formula & symmetry & theory & result \\
\hline
KNiO$_5$Sm$_2$ & #62 & r2SCAN+U & conventional cell volume (36 atoms) 504.0 Å³; volume per atom 14.00 Å³ \\
C$_6$Li$_2$Pt & #166 & HSE06 & conventional cell volume (hexagonal axes, Z = 3) 423.4 Å³; volume per atom 15.68 Å³ \\
BiCl$_6$Y & #174 & r2SCAN & conventional cell volume 201.3 Å³; number of atoms in the cell 8 \\
Cd$_4$Se$_5$Zn & #82 & HSE06 & conventional cell volume 554.2 Å³; number of formula units Z 2 \\